FeNi2Br6 (space group C2/m) was studied in rev-vdW-DF2, where its unit cell volume (18 atoms) equals 425.5 Å³. Within r²SCAN+rVV10, NaLa5Se8 (space group I-4) is found to have a unit-cell volume of 741.7 Å³ and a number of atoms in the cell of 28. RhCu3 (space group Cmmm) was studied in DFT-PBEsol, where its unit cell volume equals 96.12 Å³ and its number of formula units Z equals 2. Mo3GaSi5 (space group P3221) was studied in DFT-r2SCAN, where its unit-cell volume (27 atoms) equals 366.9 Å³. Within DFT-r2SCAN, FeZnGaGe (space group P21/c) is found to have a cell volume V of 247.8 Å³ and a number of atoms in the cell of 16. Ti8Pb3O4 (space group C2/m) was studied in DFT-r2SCAN, where its unit cell volume (Z = 2) equals 449.7 Å³. Na2ZnRhF7 (space group Imma) was studied in DFT-r2SCAN, where its unit-cell volume (Z = 4) equals 558.8 Å³. Within r²SCAN+rVV10, Ca7Bi3N2 (space group Cmmm) is found to have a unit cell volume (24 atoms) of 591.8 Å³. Within DFT-PBEsol, TiZr2Si2 (space group P4/mbm) is found to have a volume of the conventional unit cell of 172.5 Å³, a number of formula units Z of 2 and a volume per atom of 17.25 Å³. LaCoIn5 (space group P4/mmm) was studied in MS1, where its conventional cell volume (Z = 1) equals 162.2 Å³. Within DFT-PBEsol, Mo4CrSi3 (space group I4/mcm) is found to have a unit cell volume (32 atoms) of 432.8 Å³. Heusler Fe2TiAl was studied in DFT-r2SCAN, where its cell volume equals 193.8 Å³, its number of formula units Z equals 4 and its volume per atom equals 12.11 Å³. Sc4Sb2SiP (space group P-3m1) was studied in MACE-MPA-0 (machine-learned potential), where its cell volume equals 177.7 Å³ and its number of atoms in the cell equals 8. Within LAK, IrCu4Al5 (space group P4/m) is found to have a unit-cell volume (10 atoms) of 133.1 Å³. Rb2FeCoF6 (space group Fm-3m) was studied in PBE+U, where its unit cell volume equals 598.8 Å³ and its number of atoms in the cell equals 40. Within MACE-MPA-0 (machine-learned potential), Li2CoSe2 (space group P-4m2) (remark: not the ground state) is found to have a unit cell volume (5 atoms) of 100.8 Å³. Within rev-vdW-DF2, Hg4Se3Te (space group Cm) is found to have a unit-cell volume of 512.2 Å³ and a number of formula units Z of 2. Within DFT-PBEsol, Ti2RhSi2 (space group C2/m) is found to have a cell volume V of 291.6 Å³ and a number of formula units Z of 4. Ca3(BO3)2 (space group R-3c) was studied in r²SCAN+rVV10, where its unit-cell volume (hexagonal axes) equals 747.8 Å³, its number of formula units Z equals 6 and its volume per atom equals 11.33 Å³. Within SevenNet-l3i5 (machine-learned potential), TiIr5 (space group F-43m) is found to have a cell volume (24 atoms) of 379.4 Å³. Within DFT (LDA), AuLi4 (space group I4/m) is found to have a unit-cell volume of 144.8 Å³, a number of atoms in the cell of 10 and a volume per atom of 14.48 Å³. Mg2PdIn2 (space group P4/mmm) was studied in DFT-r2SCAN, where its volume of the unit cell (10 atoms) equals 204.6 Å³. HfSi2N4 (space group I-4) was studied in DFT-PBE, where its conventional cell volume (Z = 2) equals 168.7 Å³ and its volume per atom equals 12.05 Å³. TaNb2Si2 (space group P4/mbm) was studied in DFT-r2SCAN, where its unit-cell volume (Z = 2) equals 157.7 Å³. Ga5YN6 (space group Cm) was studied in GFN1-xTB (tight binding), where its cell volume (Z = 2) equals 305.9 Å³. Ge2SbInTe5 (space group P3m1) was studied in rVV10, where its volume of the unit cell equals 279.4 Å³ and its number of atoms in the cell equals 9. Within DFT-r2SCAN, Y3RhB7 (space group Cmcm) is found to have a volume of the conventional unit cell of 517.0 Å³, a number of formula units Z of 4 and a volume per atom of 11.75 Å³. Within vdW-DF-cx, LiHgS (space group I4/mmm) is found to have a volume of the unit cell of 365.2 Å³ and a number of atoms in the cell of 12. TiSi3O8 (space group P2/m) was studied in DFT-r2SCAN, where its conventional cell volume (Z = 1) equals 101.1 Å³ and its volume per atom equals 8.425 Å³. YLuNi2Sb2 (space group P-4m2) was studied in PET-OMat-S (machine-learned potential), where its unit cell volume (6 atoms) equals 125.4 Å³. Within DFT-r2SCAN, Sn11MoO24 (space group Pmmm) is found to have a volume of the unit cell of 433.8 Å³ and a number of formula units Z of 1. Mg2MoN2Cl (space group P-6m2) was studied in DFT-PBEsol, where its cell volume V equals 78.19 Å³ and its number of formula units Z equals 1.